Computed values

Task: estimate the PBE0-1/3 result for Ga$_{6}$PSb$_{2}$As$_{3}$ (P1).
Answer: E$_{mix}$ (ref. Ga$_{6}$PAs$_{5}$ and Ga$_{6}$PSb$_{5}$, both C2) 16.59 meV per atom